DFT results

AsP3S6 (space group Pc) by HSE06+D3 -> magnetic moment 0.00 μB per formula unit